Simulation summary

Sn5GePb4 (Cm) by MACE-MPA-0 (machine-learned potential) -> cell volume V 740.7 Å³, number of atoms in the cell 20
LiLaYTaO6 (Pc) by DFT (r2SCAN) -> cell volume V 248.4 Å³, number of formula units Z 2, volume per atom 12.42 Å³
NaBaHgBi (F-43m) by DFT-PBEsol -> cell volume V 516.8 Å³, number of formula units Z 4, volume per atom 32.30 Å³
MnGa2F6 (Pnma) by DFT (r2SCAN) -> cell volume V 521.3 Å³, number of atoms in the cell 36
trirutile Cr2TeO6 by r2SCAN+U -> cell volume V 187.7 Å³, number of atoms in the cell 18
KAlBr4 (I41/a) by r2SCAN+rVV10 -> cell volume V (Z = 4) 780.5 Å³
Ca3CdC4O12 (P-1) by DFT (r2SCAN) -> cell volume V (Z = 1) 246.9 Å³, volume per atom 12.35 Å³
CoNiGeSi (Pm) by DFT-PBEsol -> cell volume V 98.14 Å³, number of atoms in the cell 8
NbPd12Sn3 (P4/mmm) by DFT (r2SCAN) -> cell volume V 253.3 Å³, number of formula units Z 1, volume per atom 15.83 Å³
Sc3PdGa2 (P4/mmm) by mBEEF -> cell volume V 110.6 Å³, number of atoms in the cell 6, volume per atom 18.44 Å³
CsPN2 (Fd-3m) by DFT (r2SCAN) -> cell volume V (Z = 8) 440.7 Å³
CsCu3O2 (R-3m) by r2SCAN+U+rVV10 -> cell volume V (hexagonal axes, 36 atoms) 659.2 Å³